At the r2SCAN+rVV10 level, LiBr (F-43m) shows a maximum longitudinal piezoelectric stress coefficient of 0.23 C m⁻², a maximum longitudinal piezoelectric strain coefficient of 10.5 pC/N, a g_33,max of 241.0 mV m/N, a highest piezoelectric charge constant in shear of 18.1 pC/N, a hydrostatic piezoelectric coefficient d_h of 0.0 pC/N and a maximum thickness-mode coupling k_t² for longitudinal bulk acoustic waves of 3.3 %.